Q: What does r²SCAN give for Ag<sub>6</sub>MnF<sub>12</sub> in R-3, no. 148?
A: The unit cell volume (hexagonal axes, Z = 3) is 828.2 Å³.

Q: What does r2SCAN+rVV10 give for SnCdTe<sub>2</sub> in P3m1, no. 156?
A: The volume of the unit cell (8 atoms) is 264.2 Å³.

Q: What does r²SCAN give for Ga3B2NP4 in R3m?
A: The unit cell volume (hexagonal axes, Z = 3) is 446.7 Å³ and the volume per atom is 14.89 Å³.

Q: What does r²SCAN give for LaZn<sub>3</sub>As<sub>3</sub> in Pnma, no. 62?
A: The unit-cell volume (28 atoms) is 598.1 Å³ and the volume per atom is 21.36 Å³.